Calculated properties

As4Cs6LaO16Sc (P-3m1) by r²SCAN => mean atomic volume 19.1 Å3/atom
C4HfN8Sr2 (Pmna) by r²SCAN => mean atomic volume 16.4 Å3/atom
PdSe2Tl2 (Pbam) by optB86b-vdW => mean atomic volume 25.6 Å3/atom
lithium indium telluride (I222) by r2SCAN+rVV10 => mean atomic volume 31.4 Å3/atom